First-principles data

crystal	symmetry	method	result
V5Fe	Cmmm	DFT (r2SCAN)	V-3d N(EF) per eV per V atom 0.84; Fe-3d N(EF) per eV per Fe atom 0.43
SrPtAl9	P63/mmc	DFT (r2SCAN)	Sr-4d N(EF) per eV per Sr atom 0.26; Pt-5d N(EF) per eV per Pt atom 0.11; Al-3p N(EF) per eV per Al atom 0.18
WFe₄Ir	F4̄3m, no. 216	DFT (r2SCAN)	W-5d N(EF) per eV per W atom 0.77; Fe-3d N(EF) per eV per Fe atom 0.53; Ir-5d N(EF) per eV per Ir atom 0.62
LaPdGa	P-62m	DFT (r2SCAN)	La-5d N(EF) per eV per La atom 0.79; La-4f N(EF) per eV per La atom 0.13; Pd-4d N(EF) per eV per Pd atom 0.23; Ga-4s N(EF) per eV per Ga atom 0.044; Ga-4p N(EF) per eV per Ga atom 0.79
Ba₂Pd₄CuSb₃	P4̄m2, no. 115	DFT (r2SCAN)	Ba-5d N(EF) per eV per Ba atom 0.45; Pd-4d N(EF) per eV per Pd atom 0.34; Cu-3d N(EF) per eV per Cu atom 0.12; Sb-5s N(EF) per eV per Sb atom 0.034; Sb-5p N(EF) per eV per Sb atom 0.62
Y3FeIn3Ge2	P-62m	DFT (r2SCAN)	Y-4d N(EF) per eV per Y atom 0.37; Fe-3d N(EF) per eV per Fe atom 1.19; In-5s N(EF) per eV per In atom 0.016; In-5p N(EF) per eV per In atom 0.084; Ge-4s N(EF) per eV per Ge atom 0.003; Ge-4p N(EF) per eV per Ge atom 0.051
Ca₃PtSn₃Ge₂	P6̄2m, no. 189	DFT (r2SCAN)	Ca-3d N(EF) per eV per Ca atom 0.20; Pt-5d N(EF) per eV per Pt atom 0.34; Sn-5s N(EF) per eV per Sn atom 0.11; Sn-5p N(EF) per eV per Sn atom 0.29; Ge-4s N(EF) per eV per Ge atom 0.069; Ge-4p N(EF) per eV per Ge atom 0.27
Ti3VRu4	Pmmm	DFT (r2SCAN)	Ti-3d N(EF) per eV per Ti atom 0.20; V-3d N(EF) per eV per V atom 1.04; Ru-4d N(EF) per eV per Ru atom 0.19